We ran r²SCAN+D3(BJ) on AuNbS3 [P21/m] and found that its cell volume V (10 atoms) is 211.0 Å³.